Computed values

At the r2SCAN level, Mn9 Si4 Y1 in I4/mcm, #140 shows a net magnetic moment μ of 0.00 μB per atom.
According to r2SCAN, LaLu2O3N in Pnma has a net magnetic moment μ of 0.00 μB per atom.
According to HSEsol, Ti5Si3 in P63/mcm has a net magnetic moment μ of 0.00 μB per atom.
According to r2SCAN+rVV10, AlHf4Se4S4 in F-43m has a net magnetic moment μ of 0.00 μB per atom.